DFT results

Calculations on ZrIr₂Zn (010) (Cmcm, orthorhombic) with r²SCAN yield a workfunction of 4.50 eV.
With r²SCAN, we obtain for Pt₂Ag₂B (P4/mbm, tetragonal) a ⟨q_Bader⟩(Pt) of -0.43 e, a ⟨q_Bader⟩(Ag) of 0.22 e and a ⟨q_Bader⟩(B) of 0.42 e.
With r2SCAN+rVV10, we obtain for V₂C (P3̄m1, trigonal) a bulk modulus of 241 GPa.
With r²SCAN, we obtain for YNi₂Si₃ (I4/mmm, tetragonal) an unscreened Drude ħω_p of 4.29 eV, a smallest eigenvalue of the unscreened plasma frequency tensor of 3.21 eV, a lowest bulk plasmon energy of 17.72 eV, a plasmonic quality factor −ε_1/ε_2 at 633 nm of 0.16, a solar energy absorption of an opaque layer of 45 % and a fraction of daylight transmitted by a 10-nm-thick film of 38 %.
With r²SCAN, we obtain for Zn₂Ge₃ (C2/m, monoclinic) a bulk modulus of 73 GPa.
With r²SCAN, we obtain for HfTa₂Pd₉ (I4/mmm, tetragonal) a volume of 15.4 Å^3/atom.
With r2SCAN+rVV10, we obtain for TaTe4I (P-1) a centroid of the occupied I 5p PDOS (E_VBM = 0) of -1.83 eV.
Calculations on Ge₀.₇₈Pb₀.₂₂Ox glass with r2SCAN+rVV10 (remark: a learned potential made the glass) yield a minimum thermal conductivity at 300 K (Cahill-Pohl model) of 0.57 W m⁻¹ K⁻¹, a Cahill-Pohl minimum thermal conductivity at high temperature of 0.60 W m⁻¹ K⁻¹, a longitudinal sound velocity of 3.19 km s⁻¹ and a shear wave velocity of 1.76 km s⁻¹.